Calculated properties

When Pd5Bi3 [Cmcm] is calculated with r2SCAN meta-GGA, the closest Pd–Bi contact distance is 2.80 Å and the smallest palladium–palladium separation d_min is 2.89 Å.
When Sc4RhZn2In [R-3m] is calculated with r2SCAN meta-GGA, the absorptive part of the interband relative permittivity at 3 eV is 13 and the absorptive part of the interband relative permittivity at 5 eV is 9.2.